{"compound": "AuCu2Ge4", "space_group": "C2/m", "method": "DFT-r2SCAN", "unscreened Drude plasma frequency ħω_p [eV]": 7.60, "lowest of the three principal unscreened plasma energies [eV]": 7.07, "lowest-energy plasmon [eV]": 16.33, "Q_LSP (−ε′/ε″) at 633 nm": 0.71, "solar absorptance of an opaque sample [%]": 22, "luminous transmittance of a 10 nm thick film [%]": 14}
{"compound": "Pb3Tl2Br8", "space_group": "C2/m", "method": "r2SCAN+rVV10", "ΔE_hull [meV per atom]": 69, "cohesive energy (E_coh) [eV atom⁻¹]": 2.97, "density ρ [g/cm³]": 5.51, "formation energy with SOC [eV atom⁻¹]": -0.884}